Cs₂RbTl₂Br₇ (space group I4/mmm, No. 139) by r²SCAN+rVV10 -> electrons per atom (filled shells, Tl 6p) 1.3, electrons per atom (filled shells, Br 4p) 5.5, band centre from the Fermi level (filled shells, Br 4p) -2.58 eV
Y₂NiSnSe₆ (space group P2₁/c, No. 14) by r²SCAN+rVV10 -> largest atomic moment 1.30 μB, magnetisation 0.00 T, lead of parallel spins over the best other order -27 meV per magnetic atom